CaFe(NO)(CN)5·4H2O [P-1] by r²SCAN+rVV10 shifted to the HSE06 gap → n (λ = 589 nm, E at 11° to a) 1.65, refractive index for 589 nm light polarised at an angle of 22° to the b-axis 1.67, refractive index at 589 nm for light polarized nearly perpendicular to the ab plane 1.87
TlPdIO6 [P312] by r²SCAN shifted to the HSE06 gap → ordinary refractive index at 589 nm 2.59, n (E ∥ c, λ = 589 nm) 2.39
Na2SrPbCl6 [R3, no. 146] by r²SCAN+rVV10 shifted to the HSE06 gap → ordinary refractive index at 589 nm 1.79, n (E ∥ c, λ = 589 nm) 1.77
InF3 [Pnma] by r²SCAN shifted to the HSE06 gap → refractive index along the a axis at 589 nm 1.62, refractive index along the b axis at 589 nm 1.59, n (E ∥ c, λ = 589 nm) 1.58 [expt.: InF3 (R-3c): refractive index = 1.449 (at 589 nm, in the basal plane), refractive index = 1.43 (at 589 nm, along c)]